Calculated properties

## SrAg2F11 (space group I4/mcm)
r2SCAN results
effective mass of electrons in the (001) plane: 1.6 m0
electron effective mass along c: 2.4 m0

## CaAg2PdF6 (space group C2/m)
r2SCAN results
electron mass parallel to the b-axis: 6.2 m0
effective mass of electrons at an angle of 5° to the normal of the ab plane: 25 m0

## Y6ZnSi2S14 (space group P3)
r2SCAN results
effective mass of electrons in the (001) plane: 0.95 m0
electron effective mass along c: 0.73 m0

## C22H14Br2N2 (space group Pnc2)
r²SCAN+rVV10 results
electron effective mass along the a axis: 4.8 m0

## Tl3Ce2PuS6 (space group C2/m)
r²SCAN+rVV10 results
electron effective mass along the a axis: 12 m0
electron mass parallel to the b-axis: 17 m0
electron effective mass perpendicular to the ab plane: 34 m0

## NiTcBr6 (space group P-31m)
r²SCAN+U+rVV10 results
electron effective mass along c: 1.1 m0

## C14H12Br2N2Pb (space group C2/c)
r²SCAN+rVV10 results
electron effective mass along c: 8.3 m0

## RbMnO2 (space group P-1)
r²SCAN+U results
electron effective mass along c: 0.94 m0
electron effective mass m* along a direction tilted 21° from the reciprocal axis a*: 5.8 m0
electron effective mass at 17° from [110]: 22 m0

## BaLaCl5 (space group C2/c)
r²SCAN+rVV10 results
electron effective mass at 2° from [10−1]: 42 m0

## CsRb3Os2O8 (space group P-3m1)
r2SCAN results
effective mass of electrons in the (001) plane: 11 m0
electron effective mass along c: 23 m0

## NaBeInF4 (space group P21/m)
r²SCAN+rVV10 results
electron mass parallel to the b-axis: 0.59 m0
electron effective mass along the a axis: 1.1 m0
electron effective mass perpendicular to the ab plane: 27 m0

## LiSb2F7 (space group Pnma)
r²SCAN+rVV10 results
electron mass parallel to the b-axis: 0.47 m0
electron effective mass along the a axis: 0.97 m0
electron effective mass along c: 1.0 m0

## Co2As2O7 (space group P1)
r²SCAN+U results
electron effective mass m* along a direction tilted 21° from the reciprocal axis a*: 0.36 m0
electron effective mass at 14° from [01−1]: 0.40 m0
electron effective mass at 15° from [111]: 0.42 m0

## Ag2PbO2 (space group C2/c)
r2SCAN results
electron mass parallel to the b-axis: 0.48 m0
effective mass of electrons at an angle of 20° to the normal of the ab plane: 0.58 m0
electron effective mass at 20° from the a axis: 0.67 m0

## CuCr(NH3)4O4 (space group C2/c)
r²SCAN+rVV10 results
electron effective mass along the a axis: 15 m0
electron mass parallel to the b-axis: 18 m0
electron effective mass perpendicular to the ab plane: 27 m0

## RbLuNiS3 (space group P2_1/m)
r²SCAN+rVV10 results
electron mass parallel to the b-axis: 0.50 m0
electron effective mass at 7° from [101]: 3.5 m0
electron effective mass at 9° from [10−1]: 28 m0

## Cs2Li2HfS4 (space group C2/m)
r2SCAN results
electron mass parallel to the b-axis: 0.25 m0
electron effective mass along c: 0.93 m0

## K2Ga2O(BO3)2 (space group P321)
r2SCAN results
effective mass of electrons in the (001) plane: 0.54 m0
electron effective mass along c: 0.49 m0

## Mg3Ta6O11 (space group P-3m1)
r2SCAN results
effective mass of electrons in the (001) plane: 1.6 m0
electron effective mass along c: 1.2 m0

## NaFe2Mo3O12 (space group P-1)
r²SCAN+U results
electron effective mass at 9° from the a axis: 6.4 m0
effective mass of electrons at an angle of 8° to the crystallographic b axis: 9.9 m0

## K3AcNp2Te6 (space group C2/m)
r²SCAN+rVV10 results
electron mass parallel to the b-axis: 0.37 m0
electron effective mass m* along a direction tilted 3° from the reciprocal axis a*: 0.59 m0
electron m* at 3° relative to the c axis: 0.80 m0

## Rb3Ac2ScS6 (space group C2/m)
r²SCAN+rVV10 results
electron mass parallel to the b-axis: 0.62 m0
electron effective mass at 13° from [101]: 0.66 m0
electron effective mass at 8° from [10−1]: 0.97 m0

## NaTiF5 (space group C2/c)
r2SCAN results
electron effective mass along c: 2.0 m0

## Li2TlAsBr6 (space group R-3)
r²SCAN+rVV10 results
effective mass of electrons in the (001) plane: 0.92 m0
electron effective mass along c: 0.71 m0